formula	space group	case	theory	result
Co2FeW	#123	-	r²SCAN	unscreened plasma energy of the conduction electrons 4.37 eV; lowest bare plasma energy over all polarisations 4.05 eV; first (lowest) plasmon energy 16.88 eV; solar absorptance of an opaque sample 36 %; visible light transmittance of a 10 nm film 9 %; width of the energy range where the principal components of Re ε differ in sign 0.00 eV
ScZn2BiO6	#146	-	r2SCAN shifted to the HSE06 gap	n_o(589 nm) 2.23; refractive index along the c axis at 589 nm 2.18
Ti3SiN2	#194	-	r²SCAN	density ρ 4.89 g cm⁻³; energy relative to competing phases 42 meV per atom; E_coh per atom 6.23 eV atom⁻¹; total DOS at the Fermi energy 0.39 per eV per atom
SrBaSiO4	#19	T = 300 K	r²SCAN	cutoff frequency for 50% of the phonon heat transport 54 1/cm; cutoff frequency for 90% of the phonon heat transport 192 1/cm